{"formula": "ReAlSi", "sg": "Cm", "xc": "r2SCAN+rVV10", "formation energy from the elements [eV atom⁻¹]": -0.49}
{"formula": "L1₂-ordered AgPt3", "xc": "TPSS", "formation energy from the elements [eV atom⁻¹]": 0.02}
{"formula": "ScTaRuFe", "sg": "P4mm", "xc": "PBE", "remark": "doubtful: it includes the strain energy of another functional's geometry", "formation energy from the elements [eV atom⁻¹]": -0.39}
{"formula": "SrLaInTe3", "sg": "Imm2", "xc": "HSE06", "formation energy from the elements [eV atom⁻¹]": -1.45}
{"formula": "RbAgCd4As2", "sg": "R-3m", "xc": "r²SCAN", "formation energy from the elements [eV atom⁻¹]": -0.26}
{"formula": "VNbC", "sg": "P3m1", "xc": "PET-OMAD-S (machine-learned potential)", "formation energy from the elements [eV atom⁻¹]": -0.49}
{"formula": "AgBa2O3", "sg": "Immm", "xc": "HSE06", "formation energy from the elements [eV atom⁻¹]": -1.80}
{"formula": "Li8Pd5H7", "sg": "I4mm", "case": "spin polarization neglected", "xc": "r²SCAN", "formation energy from the elements [eV atom⁻¹]": -0.44}
{"formula": "TiMo2B6", "sg": "R-3m", "xc": "PBE", "formation energy from the elements [eV atom⁻¹]": -0.58}
{"formula": "Na4CuAgSb2", "sg": "C2/m", "xc": "r2SCAN+rVV10", "formation energy from the elements [eV atom⁻¹]": -0.39}
{"formula": "Rb2Ba2Bi3", "sg": "I2_13", "xc": "r²SCAN", "formation energy from the elements [eV atom⁻¹]": -0.67}
{"formula": "NbRuPtAl", "sg": "P4mm", "xc": "PET-MAD-S 1.6 (machine-learned potential)", "formation energy from the elements [eV atom⁻¹]": -0.70}
{"formula": "C3Si5", "sg": "P-4m2", "xc": "PBEsol", "formation energy from the elements [eV atom⁻¹]": 0.03}
{"formula": "Ba2CdB6O12", "sg": "R-3", "xc": "r2SCAN+rVV10", "formation energy from the elements [eV atom⁻¹]": -2.74}
{"formula": "Yb2AlSi2", "sg": "P4/mbm", "xc": "r²SCAN", "formation energy from the elements [eV atom⁻¹]": -0.65}
{"formula": "Li3SrTaO5", "sg": "P-1", "xc": "r²SCAN", "formation energy from the elements [eV atom⁻¹]": -2.70}
{"formula": "Ag", "sg": "Fm-3m", "xc": "PBE", "formation energy from the elements [eV atom⁻¹]": 0.00}
{"formula": "BaCu6P2", "sg": "I4/mmm", "xc": "r2SCAN+rVV10", "formation energy from the elements [eV atom⁻¹]": -0.36}
{"formula": "ThNBr", "sg": "P4/nmm", "xc": "rev-vdW-DF2", "formation energy from the elements [eV atom⁻¹]": -2.07}
{"formula": "AuCu3-type ScPd3", "xc": "SevenNet-0 (machine-learned potential)", "formation energy from the elements [eV atom⁻¹]": -0.89}
{"formula": "ScCr3S6", "sg": "R-3", "xc": "r2SCAN+rVV10", "formation energy from the elements [eV atom⁻¹]": -1.33}
{"formula": "AcCrReO6", "sg": "F-43m", "xc": "r²SCAN", "formation energy from the elements [eV atom⁻¹]": -2.49}
{"formula": "La5CuBi3", "sg": "P63/mcm", "xc": "r2SCAN+rVV10", "formation energy from the elements [eV atom⁻¹]": -0.90}
{"formula": "TaIrTe4", "sg": "Pmn2_1", "xc": "optB86b-vdW", "formation energy from the elements [eV atom⁻¹]": -0.34}